Computed values

According to r2SCAN, Ni5CuSi3 [P63/mcm] has a ΔEf of -0.42 eV atom⁻¹.
According to r2SCAN, ZnRhFeTa [F4̄3m] has a ΔEf of -0.28 eV atom⁻¹.